Calculated properties

[r2SCAN] MgBeGe2P4 (space group I-4): unit cell dimension a = 5.427 Å, lattice parameter c = 10.71 Å, density = 3.183 g/cm3, mean nearest-neighbor separation = 2.282 Å
[r2SCAN] TiCo2Sn (space group P4/mmm), +0.5% biaxial strain in the (001) plane: unit cell dimension a = 3.113 Å, lattice parameter c = 5.920 Å, density = 8.233 g/cm3, mean nearest-neighbor separation = 2.622 Å, shortest Ti–X distance (X in the first shell) = 2.591 Å, longest center-to-vertex distance in the Ti coordination polyhedron = 2.591 Å [experimental value: unstrained TiCo2Sn (AlCu2Mn type, Fm-3m): density = 8.49 g/cm³ (X-ray density)]
[PBEsol] CaPd2Sb (space group R-3m), in the SrPd2Sb lattice: calculated band gap E_g = 0.00 eV
[DD-RSH-CAM] tetragonal ZrO2, F replacing O (remark: further charges may be stable): transition level ε(+1/-1) measured from the VBM = 6.20 eV, transition level ε(+1/-1) measured down from the CBM = 0.45 eV
[r²SCAN-L] Ta3NbCr8 (space group P-4m2): V/N = 13.7 Å³ per atom
[r2SCAN] CdIn (space group I41/a): average interband ε_2 from 800 to 2500 nm = 81.1, ⟨σ_abs⟩/V over the 700–1350 nm band for a small sphere in H₂O = 1.9 μm² per μm³, ⟨σ_abs⟩/V over the 400–700 nm band for a small sphere in H₂O = 7.8 μm² per μm³
[PET-MAD-S 1.6 (machine-learned potential)] Cd5STe2Se2 (space group Cm) (remark: doubtful: the cell and its end members may not have kept one structure): energy relative to the composition-weighted average of Cd5STe4 and Cd5SSe4 in their C2/m forms = 10.83 meV/atom
[r2SCAN] NiRhPtZn (space group I-4m2): elastic stiffness C11 = 299 GPa, elastic stiffness C12 = 150 GPa, elastic stiffness C13 = 198 GPa, elastic stiffness C33 = 232 GPa, elastic stiffness C44 = 126 GPa, elastic stiffness C66 = 105 GPa
[PBEsol + SOC] La3NiPd2Sn3 (space group P-62m): phonon cutoff energy = 24 meV
[vdW-DF2] NbSe3 (space group P21/m): enthalpy of formation = -0.60 eV per atom
[r²SCAN+rVV10] CoCuAl2 (110) (space group Fm-3m), 4.1 Å thick: work function Φ = 4.83 eV
[r2SCAN] Pd2ZrTe4 (space group Cmcm): C_abs/V of a small sphere in water (400–700 nm) = 18 μm²/μm³, C_abs/V of a small sphere in water (700–1350 nm) = 4.0 μm²/μm³